## wurtzite magnesium selenide(11-20) (No. 186), terminated by MgSe over MgSe, from the bulk band edges
r2SCAN+rVV10 results
surface ionisation energy: 6.6 eV

## tetragonal U(P₂S₆)₂(100) (No. 88), terminated by PS over S, from the bulk band edges
r2SCAN+rVV10 results
surface ionisation energy: 6.0 eV